orthorhombic Au4Cu8Ge in Pmm2, no. 25 by r2SCAN => electronic density of states at the Fermi level N(EF) 0.31 per eV per atom
orthorhombic Ta5KO13 in Pbcm, no. 57 by r2SCAN => energy above the convex hull 0.0 meV/atom, E_coh 7.15 eV/atom, D_calc 7.47 g/cm3, SOC-corrected formation energy -3.064 eV/atom
orthorhombic RuZrY2 in Imm2, no. 44 by r2SCAN => unscreened Drude plasma frequency ħω_p 3.54 eV, smallest eigenvalue of the unscreened plasma frequency tensor 3.26 eV, lowest plasmon energy 9.08 eV, solar absorptance αs (opaque) 43 %, T_lum (film thickness 10 nm) 25 %, spectral extent of optical hyperbolicity 0.00 eV
double-layer As (group no. 64) by r²SCAN+rVV10 => ideal work of separation 0.416 J/m^2, interlayer shear stiffness 14.0 GPa/nm, interlayer gap d_gap (nucleus to nucleus) 3.18 Å
tetragonal In2Pd9Sc in P4/mmm, no. 123 by r2SCAN => EFG Vzz (Sc) -0.01 ×10²¹ V/m², EFG Vzz (In) 0.18 ×10²¹ V/m², indium electric field gradient (EFG) asymmetry parameter 0.00, unsigned quadrupole coupling constant (QCC) of In 3.38 MHz, position of the highest-frequency peak in the indium NQR spectrum 0.563 MHz
tetragonal Pt9Ti2Mg in P4/mmm, no. 123 by PBEsol => ΔEf -0.83 eV/atom
cubic Mg3CaTe4 in Pm-3m, no. 221 by TM => electron effective mass m* 0.22 m0
monoclinic AlBi2ScO6 in P2_1/c, no. 14, Si_Bi, site fraction 1/8 by HISS => calculated largest energy gap near the Fermi level 2.119 eV, calculated ε(lowest unoccupied) − ε(highest occupied) 1.888 eV, total spin magnetic moment of the cell 1 μ_B
orthorhombic AuPtSr2 in Amm2, no. 38 by r2SCAN => plasma frequency 4.11 eV, √⟨v_F²⟩ 6.69 ×10⁵ m/s, λ × ρ0 20.9 ×10⁻¹⁶ Ω m², lowest plasma frequency ωp 3.20 eV, maximum plasma frequency 4.92 eV, ρ0λ along the best axis 15.5 ×10⁻¹⁶ Ω m²
CaSc2S4 in Pnma, La on Ca's site, in the growth that favours it most by r²SCAN with HSE06 band edges => formation energy E_f of the defect with charge +1 for a Fermi level at the top of the valence band -1.89 eV, formation energy E_f of the defect with charge 0 for a Fermi level at the top of the valence band 0.35 eV
rhombohedral Ga4RhRu2Y in R-3m, no. 166 by r2SCAN => second-order elastic constant C11 273 GPa, second-order elastic constant C12 121 GPa, second-order elastic constant C13 84.4 GPa, second-order elastic constant C33 156 GPa, second-order elastic constant C44 71.8 GPa, second-order elastic constant C14 -38.9 GPa
monoclinic CdSbS2Br in C2/m, no. 12 by r2SCAN => hole effective mass along the b axis 0.80 m0, hole eff. mass (2° from bc-plane normal) 1.4 m0, hole effective mass mh* at 2° from [001] 7.3 m0